Computed values

Ag$_{2}$B$_{2}$Se$_{3}$S (C2) | r2SCAN | ⟨q$_{Bader}$⟩(Ag): 0.39 e | ⟨q$_{Bader}$⟩(B): 1.02 e | ⟨q$_{Bader}$⟩(Se): -0.58 e | ⟨q$_{Bader}$⟩(S): -1.08 e